{"compound": "trigonal Mg2Se5Sn4Te", "space_group": "P3m1", "method": "r2SCAN meta-GGA", "density [g/cm³]": 5.521, "mean distance to the nearest neighbour [Å]": 2.898, "lattice constant a [Å]": 4.189, "lattice constant c [Å]": 20.70, "mean distance from the Mg site to its 6 nearest neighbours [Å]": 2.862}
{"compound": "trigonal Ga2MgPd3", "space_group": "P-3m1", "method": "r2SCAN meta-GGA", "density [g/cm³]": 9.04, "energy above competing phases [meV/atom]": 24, "cohesive energy [eV/atom]": 3.95, "states at Fermi level [per eV per atom]": 0.36}